Simulation summary

- RbCrCl3 (P4/mbm): r2SCAN+U+rVV10 formation energy with respect to competing phases -11 meV per atom
- Ni₂LaP₂ (I4/mmm): r2SCAN meta-GGA formation energy with respect to competing phases 20 meV per atom, E_coh 5.05 eV atom⁻¹, electronic density of states at the Fermi level N(EF) 0.38 per eV per atom
- Be₂MgCl₆ (C2): r2SCAN+rVV10 formation energy with respect to competing phases 65 meV per atom
- La₄BiO₉S₃H (Pm): r2SCAN meta-GGA formation energy with respect to competing phases 34 meV per atom